Calculated properties

Formula & Space group & Functional & Result \\
\hline
trigonal Nb$_5$N$_4$ & P31m & r2SCAN & volume of the unit cell 634.5 Å³; number of formula units Z 6; volume per atom 11.75 Å³ \\
Zr5Se8 & Cm & r2SCAN+rVV10 & volume of the unit cell 613.1 Å³; number of atoms in the cell 26 \\
orthorhombic La$_4$PtNi$_2$Pd & Pmm2 & r2SCAN+rVV10 & volume of the unit cell 190.2 Å³; number of atoms in the cell 8 \\
tetragonal TlNaBa$_2$I$_6$ & P4/mmm & PBE & volume of the unit cell (10 atoms) 606.6 Å³ \\
Ba5(O2)4(OH)2 & C2 & r2SCAN & volume of the unit cell 537.5 Å³; number of formula units Z 2 \\
alpha-zirconium monosilicide & Pnma & PBEsol & volume of the unit cell (Z = 4) 138.3 Å³ \\
hexagonal Hf$_3$N & P6$_3$22 & r2SCAN & volume of the unit cell 139.0 Å³; number of formula units Z 2 \\
tetragonal PbSi$_4$C$_5$ & I-4 & PET-OMat-S (machine-learned potential) & volume of the unit cell 235.1 Å³; number of formula units Z 2 \\